Computed values

Q: What does r2SCAN with HSE06 band edges give for Li on Sr's site in Sr2ZnMoO6 in I4/m (in the growth that favours it most) (remark: further charges may be stable)?
A: The formation energy with Fermi level at valence band top (charge +1) is 1.70 eV and the formation energy with Fermi level at valence band top (charge -1) is 3.62 eV.